Simulation summary

We ran r2SCAN+rVV10 on RbAgPo [P6₃/mmc] and found that its E_above_hull is 2 meV atom⁻¹, its cohesion energy is 2.75 eV atom⁻¹, its crystallographic density Dx is 6.25 g/cc and its formation energy per atom including spin-orbit coupling is -0.537 eV atom⁻¹.
When LaNb(PO₄)₂(SO₄) [Cc] is calculated with r²SCAN, the E_above_hull is 62 meV atom⁻¹, the cohesion energy is 5.71 eV atom⁻¹ and the crystallographic density Dx is 3.19 g/cc.
We ran r2SCAN+rVV10 on C₄H₆CdClN₂O₄P [P-1] and found that its E_above_hull is 207 meV atom⁻¹, its cohesion energy is 4.56 eV atom⁻¹ and its crystallographic density Dx is 2.65 g/cc.
When RaSr₅Se₆ [C2/m] is calculated with r2SCAN+rVV10, the E_above_hull is 22 meV atom⁻¹, the cohesion energy is 4.64 eV atom⁻¹, the crystallographic density Dx is 4.93 g/cc and the formation energy per atom including spin-orbit coupling is -2.343 eV atom⁻¹.
We ran r²SCAN on MgCd₂TeO₆ [P2₁/c] and found that its E_above_hull is 0.0 meV atom⁻¹, its cohesion energy is 3.98 eV atom⁻¹, its crystallographic density Dx is 6.84 g/cc and its formation energy per atom including spin-orbit coupling is -1.651 eV atom⁻¹.
We ran r2SCAN+rVV10 on RbBiGe2Cl8 [P-1] and found that its E_above_hull is 63 meV atom⁻¹, its cohesion energy is 3.08 eV atom⁻¹, its crystallographic density Dx is 3.30 g/cc and its formation energy per atom including spin-orbit coupling is -1.206 eV atom⁻¹.
When La₃GdCu₂O₈ [P4mm] is calculated with r2SCAN+U, the E_above_hull is 7 meV atom⁻¹ and the crystallographic density Dx is 7.04 g/cc.
We ran r2SCAN+rVV10 on Li₃La₂NpSe₆ [C2/m] and found that its E_above_hull is 32 meV atom⁻¹, its cohesion energy is 4.74 eV atom⁻¹, its crystallographic density Dx is 5.55 g/cc and its formation energy per atom including spin-orbit coupling is -1.857 eV atom⁻¹.
When Ba₄SrMo₃O₁₂ [Immm] is calculated with r2SCAN+U, the E_above_hull is 53 meV atom⁻¹ and the crystallographic density Dx is 6.30 g/cc.
We ran r²SCAN on Sr3Cu3(PO4)4 [C2/c] and found that its E_above_hull is 6 meV atom⁻¹, its cohesion energy is 5.36 eV atom⁻¹ and its crystallographic density Dx is 4.03 g/cc.
We ran r²SCAN on TlCu(BF₄)₂ [R-3] and found that its E_above_hull is 51 meV atom⁻¹, its cohesion energy is 4.72 eV atom⁻¹, its crystallographic density Dx is 4.53 g/cc and its formation energy per atom including spin-orbit coupling is -2.585 eV atom⁻¹.
We ran r²SCAN on NpF₄ [C2/c] and found that its E_above_hull is 0.0 meV atom⁻¹, its cohesion energy is 5.58 eV atom⁻¹, its crystallographic density Dx is 6.81 g/cc and its formation energy per atom including spin-orbit coupling is -4.005 eV atom⁻¹. In experiments on it, the density is 6.8 g/cm³ (monoclinic, ZrF4 type).
When K₂RhPu₃O₁₂ [P1] is calculated with r2SCAN+U, the E_above_hull is 166 meV atom⁻¹ and the crystallographic density Dx is 5.84 g/cc.
We ran r2SCAN+U on LaCu3Co4O12 [Im-3] and found that its E_above_hull is 31 meV atom⁻¹ and its crystallographic density Dx is 6.80 g/cc.
We ran r2SCAN+U+rVV10 on TlFe₂Cl₈ [C2/m] and found that its E_above_hull is 87 meV atom⁻¹, its crystallographic density Dx is 3.27 g/cc and its formation energy per atom including spin-orbit coupling is -0.933 eV atom⁻¹.
We ran r²SCAN on TlGdW₂O₈ [P-3m1] and found that its E_above_hull is 72 meV atom⁻¹, its cohesion energy is 6.23 eV atom⁻¹, its crystallographic density Dx is 5.95 g/cc and its formation energy per atom including spin-orbit coupling is -2.472 eV atom⁻¹.
When CoFe₅(PO₄)₆ [R3] is calculated with r2SCAN+U, the E_above_hull is 48 meV atom⁻¹ and the crystallographic density Dx is 3.54 g/cc.
When MgCdNp₂O₈ [Cmmm] is calculated with r2SCAN+U, the E_above_hull is 8 meV atom⁻¹ and the crystallographic density Dx is 7.76 g/cc.
When C5H3AgN6 [P21/c] is calculated with r2SCAN+rVV10, the E_above_hull is 315 meV atom⁻¹, the cohesion energy is 4.98 eV atom⁻¹ and the crystallographic density Dx is 2.77 g/cc.
We ran r²SCAN on K₄TcO₄ [C2/m] and found that its E_above_hull is 31 meV atom⁻¹, its cohesion energy is 3.87 eV atom⁻¹ and its crystallographic density Dx is 3.06 g/cc.
We ran r2SCAN+rVV10 on RbCeTiS₄ [P2₁/m] and found that its E_above_hull is 28 meV atom⁻¹, its cohesion energy is 5.07 eV atom⁻¹ and its crystallographic density Dx is 3.46 g/cc.
When C₁₆H₁₄F₂O₃S [P1] is calculated with r2SCAN+rVV10, the E_above_hull is 297 meV atom⁻¹, the cohesion energy is 4.93 eV atom⁻¹ and the crystallographic density Dx is 1.58 g/cc.
We ran r2SCAN+rVV10 on RbBiGeSe₃ [P2₁/m] and found that its E_above_hull is 39 meV atom⁻¹, its cohesion energy is 3.26 eV atom⁻¹, its crystallographic density Dx is 5.34 g/cc and its formation energy per atom including spin-orbit coupling is -0.619 eV atom⁻¹.
When NaPbMnCl₆ [C2] is calculated with r2SCAN+U+rVV10, the E_above_hull is 45 meV atom⁻¹, the crystallographic density Dx is 3.55 g/cc and the formation energy per atom including spin-orbit coupling is -1.406 eV atom⁻¹.
When TlFe₃(CO₃)₄ [C2] is calculated with r2SCAN+U, the E_above_hull is 53 meV atom⁻¹, the crystallographic density Dx is 4.57 g/cc and the formation energy per atom including spin-orbit coupling is -1.499 eV atom⁻¹.
We ran r²SCAN on Ba₃In₂(PO₄)₄ [P2₁/c] and found that its E_above_hull is 0.0 meV atom⁻¹, its cohesion energy is 5.54 eV atom⁻¹ and its crystallographic density Dx is 4.79 g/cc.
We ran r²SCAN on KAcW₂O₈ [C2/m] and found that its E_above_hull is 0.0 meV atom⁻¹, its cohesion energy is 6.37 eV atom⁻¹, its crystallographic density Dx is 6.99 g/cc and its formation energy per atom including spin-orbit coupling is -2.771 eV atom⁻¹.
When CsNa2CuO2 [Pnnm] is calculated with r²SCAN, the E_above_hull is 3 meV atom⁻¹, the cohesion energy is 3.28 eV atom⁻¹ and the crystallographic density Dx is 4.03 g/cc.
When C10H16BrN2O2S4Sb [P-1] is calculated with r2SCAN+rVV10, the E_above_hull is 204 meV atom⁻¹, the cohesion energy is 4.26 eV atom⁻¹, the crystallographic density Dx is 2.09 g/cc and the formation energy per atom including spin-orbit coupling is -0.193 eV atom⁻¹.
When TlSnIF2 [P21/m] is calculated with r2SCAN+rVV10, the E_above_hull is 38 meV atom⁻¹, the cohesion energy is 3.53 eV atom⁻¹, the crystallographic density Dx is 6.15 g/cc and the formation energy per atom including spin-orbit coupling is -1.677 eV atom⁻¹.
When GdPtSbO₆ [P312] is calculated with r²SCAN, the E_above_hull is 0.0 meV atom⁻¹, the cohesion energy is 5.19 eV atom⁻¹, the crystallographic density Dx is 8.05 g/cc and the formation energy per atom including spin-orbit coupling is -1.938 eV atom⁻¹.
When C₁₃H₁₃NO₆ [P-1] is calculated with r2SCAN+rVV10, the E_above_hull is 326 meV atom⁻¹, the cohesion energy is 4.90 eV atom⁻¹ and the crystallographic density Dx is 1.53 g/cc.